Na2MnTe3 (C2/m)
functional: r2SCAN+rVV10
density of states at the Fermi level with spin-orbit coupling: 0.27 per eV per atom

Rb2NaRhH6 (No. 164)
functional: DFT (r2SCAN)
ε(0): 5.9

Sc3AuC2 (No. 194)
functional: DFT (r2SCAN)
stiffness coefficient c11: 213 GPa
stiffness coefficient c12: 75.1 GPa
stiffness coefficient c13: 65.2 GPa
stiffness coefficient c33: 185 GPa
stiffness coefficient c44: 48.8 GPa

NH4LiPO3F (No. 14)
functional: r2SCAN+rVV10
E_above_hull: 0.0 meV/atom
E_coh: 4.29 eV per atom
mass density: 2.15 g/cm3

C23H15NO (P-1)
functional: r2SCAN+rVV10 shifted to the HSE06 gap
calculated absorption onset energy minus bandgap: 0.10 eV
direct optical absorption onset E_onset at 10 μm⁻¹: 2.12 eV
limiting efficiency of a 0.5-micrometre-thick solar cell based on the direct absorption spectrum: 20.6 %

Ag3TeS3I (R3m)
functional: r2SCAN+rVV10
average Ag Bader charge: 0.41 e
average Te Bader charge: 1.13 e
average S Bader charge: -0.64 e
average I Bader charge: -0.42 e

SrNi3Ga2 (No. 191)
functional: DFT (r2SCAN)
reflectance at 450 nm: 33 %
reflectance at 550 nm: 54 %
reflectance at 633 nm: 66 %
reflectance at 650 nm: 68 %

BaCuGe (P213)
functional: DFT (r2SCAN)
reflectance at 450 nm: 49 %
reflectance at 550 nm: 51 %
reflectance at 633 nm: 44 %
reflectance at 650 nm: 44 %

Sr2MnS2F2 (No. 115)
functional: DFT (r2SCAN)
largest magnetic moment from the spin density integrated over an atomic sphere: 4.13 Bohr magnetons

ScNb2O6 (No. 14), (010)-oriented surface
functional: DFT (r2SCAN)
surface formation energy: 0.97 J/m²

Ge4SnSe2Te3 (No. 166)
functional: DFT (PBEsol)
formation energy per atom: -0.18 eV per atom

Na6CeO5 (I4mm)
functional: DFT (r2SCAN)
specific isochoric heat capacity cv at T = 298 K: 0.729 J/g·K

TiTa3Mn2 (No. 123)
functional: DFT (r2SCAN)
Ti 3d orbital occupancy per atom: 2.9
occupied Ti 3d band centre relative to EF: -1.27 eV
Ta 5d orbital occupancy per atom: 4.0
occupied Ta 5d band centre relative to EF: -2.36 eV
Mn 3d orbital occupancy per atom: 6.0
occupied Mn 3d band centre relative to EF: -1.83 eV

alpha-quartz SiO2, C-for-O substitution adjacent to a C-for-O substitution
functional: PBE0
remark: the host may rearrange around C_O–C_O(+2)
(2+/0) defect level above the top of the valence band: 2.46 eV

CdLaY (No. 63)
functional: DFT (PBEsol)
V/N: 28.6 Å^3/atom

ScRh2Ga9 (No. 87), (110)-oriented surface
functional: DFT (r2SCAN)
work function φ: 4.15 eV